Computed values

CaGaN (P4/nmm)
functional: LDA
unit cell volume (Z = 2): 90.71 Å³
volume per atom: 15.12 Å³

gallium(III) antimonide-I
functional: PET-OMAD-S (machine-learned potential)
unit cell volume: 228.1 Å³
number of atoms in the cell: 8

α-BaZn2As2 (Pnma, orthorhombic)
functional: r²SCAN
unit cell volume: 463.2 Å³
number of formula units Z: 4

La3Mg4Lu (P4/mmm, tetragonal)
functional: SevenNet-l3i5 (machine-learned potential)
unit cell volume (Z = 1): 239.0 Å³

Cd3Sb2 (Pn-3m)
functional: PET-OMat-S (machine-learned potential)
unit cell volume: 322.8 Å³
number of atoms in the cell: 10

BaNiO3-type barium zirconium selenide
functional: r2SCAN+rVV10
unit cell volume: 283.7 Å³
number of formula units Z: 2

RuNiSi2 (P4/mmm, tetragonal)
functional: PBEsol
unit cell volume (Z = 1): 46.95 Å³

TiAlO3 (R-3, rhombohedral)
functional: r2SCAN+rVV10
unit cell volume (hexagonal axes, Z = 6): 283.9 Å³

alpha-PbBiVO5
functional: CHGNet 0.3.0 (machine-learned potential)
unit cell volume (16 atoms): 271.3 Å³
volume per atom: 16.95 Å³

IrPtSi2 (P2_1/m, monoclinic)
functional: PET-OMAD-S (machine-learned potential)
unit cell volume (Z = 2): 116.0 Å³

ZnAl2GeN4 (Pmn2_1, orthorhombic)
functional: r²SCAN
unit cell volume: 173.9 Å³
number of formula units Z: 2

ordered PbMg3Se2Te1.5S0.5 (Fmm2, orthorhombic)
functional: r²SCAN
unit cell volume: 1999 Å³
number of atoms in the cell: 64

ScAl3N4 (P3m1)
functional: LDA
unit cell volume (8 atoms): 88.81 Å³

MgSnO3 (magnesium metastannate) (C2/m, monoclinic)
functional: PBE
unit cell volume (Z = 4): 246.3 Å³

CaSnCl6 (P312, trigonal)
functional: WC
unit cell volume: 207.3 Å³
number of formula units Z: 1
volume per atom: 25.91 Å³

YCo2Si2 (I4/mmm, tetragonal)
functional: PBEsol
unit cell volume: 142.1 Å³
number of formula units Z: 2

VNb2Si2C5 (P3m1, trigonal)
functional: r²SCAN
unit cell volume (10 atoms): 120.8 Å³
volume per atom: 12.08 Å³

ordered Hf0.5Ti0.5S3 (Pm, monoclinic)
functional: r2SCAN+rVV10
unit cell volume: 156.4 Å³
number of atoms in the cell: 8

Be15PtSe16 (C2/m, monoclinic)
functional: r2SCANh
unit cell volume: 1339 Å³
number of formula units Z: 2
volume per atom: 20.92 Å³

LiAlS2 (F-43m)
functional: r²SCAN
unit cell volume (Z = 16): 1254 Å³

MgTi4N5 (Immm, orthorhombic)
functional: r²SCAN
unit cell volume (20 atoms): 190.4 Å³

NaLi2Rh3S6 (R-3, rhombohedral)
functional: HSE06
unit cell volume (hexagonal axes, Z = 3): 590.6 Å³

ordered Mg0.25Zn0.75S0.5Se0.5 (R3m, rhombohedral)
functional: r2SCAN+rVV10
unit cell volume (hexagonal axes): 520.3 Å³
number of atoms in the cell: 24
volume per atom: 21.68 Å³

ZrSiO4 (zirconium(IV) silicate) (I4_1/amd, tetragonal)
functional: PBE
unit cell volume (Z = 4): 268.8 Å³